BaMg2Ag [Cmcm, orthorhombic] | r²SCAN | distance to the convex hull: 0.0 meV/atom | E_coh per atom: 2.27 eV atom⁻¹ | total DOS at the Fermi energy: 0.58 per eV per atom | Sommerfeld constant without mass enhancement: 5.44 mJ/(mol K²) | theoretical density: 4.14 g cm⁻³
ScGaSi [C2/m] | r²SCAN | distance to the convex hull: 47 meV/atom | E_coh per atom: 4.41 eV atom⁻¹ | total DOS at the Fermi energy: 0.28 per eV per atom | Sommerfeld constant without mass enhancement: 1.95 mJ/(mol K²) | theoretical density: 4.67 g cm⁻³
Zr5In4Ga [P4/mmm] | r²SCAN | distance to the convex hull: 27 meV/atom | E_coh per atom: 4.55 eV atom⁻¹ | total DOS at the Fermi energy: 0.55 per eV per atom | Sommerfeld constant without mass enhancement: 12.9 mJ/(mol K²) | theoretical density: 7.68 g cm⁻³
CrFe3Rh4 [P4/mmm, tetragonal] | r²SCAN | distance to the convex hull: 33 meV/atom | E_coh per atom: 5.09 eV atom⁻¹ | total DOS at the Fermi energy: 0.58 per eV per atom | Sommerfeld constant without mass enhancement: 10.88 mJ/(mol K²) | theoretical density: 9.66 g cm⁻³
Ag4InF8 [R-3m, rhombohedral] | r²SCAN | distance to the convex hull: 127 meV/atom | E_coh per atom: 3.20 eV atom⁻¹ | total DOS at the Fermi energy: 0.43 per eV per atom | Sommerfeld constant without mass enhancement: 13.4 mJ/(mol K²) | theoretical density: 5.19 g cm⁻³
Fr2TlBr4 [I4/mmm] | r2SCAN+rVV10 | distance to the convex hull: 31 meV/atom | total DOS at the Fermi energy: 0.13 per eV per atom | Sommerfeld constant without mass enhancement: 2.10 mJ/(mol K²) | theoretical density: 5.46 g cm⁻³ | ΔEf with SOC: -1.435 eV atom⁻¹
La2Co3RuGe4 [P-4m2, tetragonal] | r²SCAN | distance to the convex hull: 12 meV/atom | E_coh per atom: 4.96 eV atom⁻¹ | total DOS at the Fermi energy: 0.56 per eV per atom | Sommerfeld constant without mass enhancement: 13.2 mJ/(mol K²) | theoretical density: 7.96 g cm⁻³
CaAu2 [P63/mmc, hexagonal] | r²SCAN | distance to the convex hull: 14 meV/atom | E_coh per atom: 3.73 eV atom⁻¹ | total DOS at the Fermi energy: 0.32 per eV per atom | Sommerfeld constant without mass enhancement: 2.28 mJ/(mol K²) | theoretical density: 10.63 g cm⁻³ | ΔEf with SOC: -0.745 eV atom⁻¹
Hf2NbMo3 [R-3m, rhombohedral] | r²SCAN | distance to the convex hull: 0.0 meV/atom | E_coh per atom: 6.15 eV atom⁻¹ | total DOS at the Fermi energy: 0.52 per eV per atom | Sommerfeld constant without mass enhancement: 7.38 mJ/(mol K²) | theoretical density: 11.12 g cm⁻³ | ΔEf with SOC: -0.144 eV atom⁻¹
Sr2RhCu3As4 [P-4m2] | r²SCAN | distance to the convex hull: 115 meV/atom | E_coh per atom: 3.84 eV atom⁻¹ | total DOS at the Fermi energy: 0.37 per eV per atom | Sommerfeld constant without mass enhancement: 8.6 mJ/(mol K²) | theoretical density: 6.82 g cm⁻³
AgBiO3 [Cmmm] | r²SCAN | distance to the convex hull: 67 meV/atom | E_coh per atom: 3.39 eV atom⁻¹ | total DOS at the Fermi energy: 0.22 per eV per atom | Sommerfeld constant without mass enhancement: 2.55 mJ/(mol K²) | theoretical density: 8.14 g cm⁻³ | ΔEf with SOC: -0.559 eV atom⁻¹ [experiment: AgBiO3 (ilmenite-type, R-3): density 8.18 g/cm³ (296 K, from unit cell, neutron powder diffraction)]
BiU2N2 [I4/mmm, tetragonal] | r²SCAN | distance to the convex hull: 0.0 meV/atom | E_coh per atom: 5.97 eV atom⁻¹ | total DOS at the Fermi energy: 0.58 per eV per atom | Sommerfeld constant without mass enhancement: 6.85 mJ/(mol K²) | theoretical density: 12.12 g cm⁻³ | ΔEf with SOC: -1.470 eV atom⁻¹
Sr2Au7Zn12 [P-6, hexagonal] | r²SCAN | distance to the convex hull: 18 meV/atom | E_coh per atom: 2.53 eV atom⁻¹ | total DOS at the Fermi energy: 0.30 per eV per atom | Sommerfeld constant without mass enhancement: 15.1 mJ/(mol K²) | theoretical density: 10.29 g cm⁻³ | ΔEf with SOC: -0.392 eV atom⁻¹
SrZrP2 [R-3m, rhombohedral] | r²SCAN | distance to the convex hull: 0.0 meV/atom | E_coh per atom: 5.00 eV atom⁻¹ | total DOS at the Fermi energy: 0.10 per eV per atom | Sommerfeld constant without mass enhancement: 0.92 mJ/(mol K²) | theoretical density: 4.32 g cm⁻³
Y2Ta2C3 [C2/m, monoclinic] | r²SCAN | distance to the convex hull: 1 meV/atom | E_coh per atom: 7.33 eV atom⁻¹ | total DOS at the Fermi energy: 0.43 per eV per atom | Sommerfeld constant without mass enhancement: 7.07 mJ/(mol K²) | theoretical density: 8.78 g cm⁻³ | ΔEf with SOC: -0.614 eV atom⁻¹
Mn4AlSnC2 [P-6m2, hexagonal] | r²SCAN | distance to the convex hull: 105 meV/atom | E_coh per atom: 4.41 eV atom⁻¹ | total DOS at the Fermi energy: 0.51 per eV per atom | Sommerfeld constant without mass enhancement: 9.60 mJ/(mol K²) | theoretical density: 6.53 g cm⁻³ | ΔEf with SOC: -0.036 eV atom⁻¹